Simulation summary

LaAuSi₃ (I4mm) by DFT-r2SCAN => mean atoms-in-molecules (AIM) basin volume for La 21.2 Å³, mean atoms-in-molecules (AIM) basin volume for Au 24.1 Å³, mean atoms-in-molecules (AIM) basin volume for Si 16.9 Å³
Cr₂InB₂ (Cmmm), +4.5% uniaxial strain along [010] by DFT-r2SCAN (remark: doubtful) => longest center-to-vertex distance in the In coordination polyhedron 2.958 Å
VO (R-3m) by LDA+SOC => mean density of states in a window of roughly ±0.2 eV centred on E_F 0.664 states/eV per atom, mean magnitude of the group velocity on the Fermi surface 4.809 10⁵ m/s
WFe₅ (F4̄3m) by DFT-r2SCAN => occupation n_5d per W atom 5.1, centroid of the occupied W 5d PDOS (E_F = 0) -3.14 eV, occupation n_3d per Fe atom 6.7, centroid of the occupied Fe 3d PDOS (E_F = 0) -2.92 eV